DFT results

Task: estimate the r2SCAN+U result for Nb2CuLaO7Cl [Pbam, orthorhombic].
Answer: other spins edge below the valence band top 0.29 eV and other spins edge above the conduction band bottom 0.44 eV

Q: What does r2SCAN give for MoW4Ta3 [P4/mmm, tetragonal]?
A: The shear modulus is 105 GPa, the Young's modulus is 279 GPa, the Poisson ratio is 0.33, the density is 17.3 g/cm³, the hydrostatic bulk modulus is 270 GPa and the universal anisotropy index is 0.11.

Q: What does r2SCAN give for 119Sn Mössbauer spectroscopy of SnNiCe [P6_3/mmc, hexagonal]?
A: The isomer shift against CaSnO3 or SnO2 (Sn) is 1.83 mm/s, the quadrupole splitting (Sn) is -1.31 mm/s, the field gradient Vzz (Sn) is 15.8 ×10²¹ V/m² and the field gradient's asymmetry (Sn) is 0.00.

Q: What does r2SCAN give for the 121Sb Mössbauer spectrum of Ni8SbAs2 [C2/m]?
A: The isomer shift against InSb (Sb) is 2.98 mm/s, the quadrupole coupling (Sb) is -5.97 mm/s, the field gradient Vzz (Sb) is 13.6 ×10²¹ V/m² and the field gradient's asymmetry (Sb) is 0.40.